First-principles data

We ran PBEsol on AgAu2TlTiS4 in P-42m and found that its unit-cell volume (9 atoms) is 217.1 Å³ and its volume per atom is 24.12 Å³. When KNa2AuO2 in Pnnm is calculated with r²SCAN, the unit-cell volume (Z = 2) is 214.5 Å³. We ran r2SCAN+rVV10 on Tl2HgSnTe4 in C222 and found that its unit-cell volume (16 atoms) is 553.1 Å³. When TiNbCo6 in Fm-3m is calculated with TPSS, the unit-cell volume is 367.5 Å³ and the number of formula units Z is 4. When zinc-blende CdSe in F-43m is calculated with MS2, the unit-cell volume is 228.2 Å³ and the number of atoms in the cell is 8. When Hf8Si5P4S in Cmcm is calculated with r²SCAN, the unit-cell volume (72 atoms) is 1241 Å³. We ran r²SCAN on Cs2SF4Cl2 in I4/m and found that its unit-cell volume is 507.7 Å³ and its number of formula units Z is 2. When ScCuAsI in P-3m1 is calculated with r²SCAN, the unit-cell volume is 190.6 Å³ and the number of atoms in the cell is 8. We ran r2SCAN+SOC on MoNbCSn in P-3m1 and found that its unit-cell volume (8 atoms) is 122.4 Å³ and its volume per atom is 15.29 Å³. We ran PET-OMat-S (machine-learned potential) on Ti2NbTaCo4Si4 in Pmm2 and found that its unit-cell volume is 160.7 Å³ and its number of atoms in the cell is 12. When WSi2 in Fddd is calculated with r²SCAN, the unit-cell volume (72 atoms) is 964.1 Å³. When L12 TiCo3 in Pm-3m is calculated with MACE-MPA-0 (machine-learned potential), the unit-cell volume (Z = 1) is 46.68 Å³ and the volume per atom is 11.67 Å³.